Computed values

When hexagonal VRu3 (P6_3/mmc, hexagonal) is calculated with MACE-MPA-0 (machine-learned potential), the volume of the conventional unit cell (8 atoms) is 110.9 Å³.
We ran Stillinger-Weber (force field) on Hg2Zn8SeS5Te4 (R3m) and found that its unit cell volume (hexagonal axes) is 1459 Å³, its number of formula units Z is 3 and its volume per atom is 24.32 Å³.
We ran mBEEF on orthorhombic Y2IrSi (Amm2, orthorhombic) and found that its volume of the unit cell (8 atoms) is 175.2 Å³.
When monoclinic antimony triselenide (C2/m, monoclinic) is calculated with r2SCAN+D3(BJ), the cell volume (10 atoms) is 271.2 Å³ and the volume per atom is 27.12 Å³.
When orthorhombic magnesium orthostannate (Cmc2_1, orthorhombic) is calculated with rigid-ion Morse (force field), the unit cell volume is 302.0 Å³ and the number of atoms in the cell is 28.
When cubic Bi2TiAlO6 (Fm-3m, cubic) is calculated with SevenNet-l3i5 (machine-learned potential), the unit cell volume (Z = 4) is 464.7 Å³ and the volume per atom is 11.62 Å³.
When SrScAs (I4/mmm) is calculated with r2SCAN+rVV10, the unit cell volume is 311.3 Å³, the number of atoms in the cell is 12 and the volume per atom is 25.94 Å³.
We ran PET-OMat-S (machine-learned potential) on Ba2LaNbO6 (Fm-3m) and found that its volume of the unit cell (40 atoms) is 676.8 Å³.
When orthorhombic WCoIr (Imm2, orthorhombic) is calculated with optB88-vdW, the unit cell volume is 82.51 Å³ and the number of atoms in the cell is 6.
We ran DFT (PBEsol) on LaCO (C2/m) and found that its cell volume V is 201.0 Å³, its number of atoms in the cell is 12 and its volume per atom is 16.75 Å³.
We ran LAK on brucite magnesium dihydroxide (P-3m1, trigonal) and found that its cell volume V (Z = 1) is 40.30 Å³ and its volume per atom is 8.060 Å³.
We ran vdW-DF3-opt2 on NiTa2O6 (P42/mnm) and found that its cell volume (Z = 2) is 204.1 Å³ and its volume per atom is 11.34 Å³.
When ilmenite-type magnesium metatitanate is calculated with BEEF-vdW, the unit cell volume (hexagonal axes) is 318.9 Å³, the number of formula units Z is 6 and the volume per atom is 10.63 Å³.
When rhombohedral vanadium monoxide (R-3m, rhombohedral) is calculated with r2SCAN+SOC, the cell volume V (hexagonal axes, 6 atoms) is 52.23 Å³ and the volume per atom is 8.704 Å³.
We ran SevenNet-l3i5 (machine-learned potential) on trigonal PbRu2S6 (P-31m, trigonal) and found that its cell volume (Z = 1) is 173.4 Å³.
We ran MACE-MPA-0 (machine-learned potential) on InGaNSb (Pmm2) (remark: doubtful: it relaxed to a cell whose proportions differ from the given one's by over 8%) and found that its unit cell volume (4 atoms) is 86.01 Å³.
When AlB2-type LuB2 (P6/mmm) is calculated with MS2, the unit cell volume is 32.94 Å³, the number of formula units Z is 1 and the volume per atom is 10.98 Å³.
We ran B3LYP on delafossite copper indium oxide and found that its volume of the conventional unit cell (hexagonal axes) is 169.9 Å³ and its number of formula units Z is 3.
When monoclinic tantalum ditelluride (Cm, monoclinic) is calculated with rev-vdW-DF2, the unit cell volume (12 atoms) is 320.9 Å³.
When rhombohedral Co3PtAl4 (R3, rhombohedral) is calculated with PET-OMat-S (machine-learned potential), the unit cell volume (hexagonal axes, 24 atoms) is 308.9 Å³.
When Sc2BiSbO8 (Immm) is calculated with HSE06 hybrid DFT, the unit cell volume is 295.5 Å³, the number of formula units Z is 2 and the volume per atom is 12.31 Å³.
When rhombohedral Cs3Li3As2 (R-3m, rhombohedral) is calculated with MACE-MPA-0 (machine-learned potential), the cell volume V (hexagonal axes) is 833.5 Å³ and the number of atoms in the cell is 24.
When trigonal HgRhPuO6 (P-31c, trigonal) is calculated with r2SCAN meta-GGA, the unit-cell volume is 240.3 Å³ and the number of atoms in the cell is 18.
When rhombohedral Tl2Nb6VCl18 (R-3, rhombohedral) is calculated with r2SCAN+U, the cell volume V (hexagonal axes) is 1859 Å³ and the number of atoms in the cell is 81.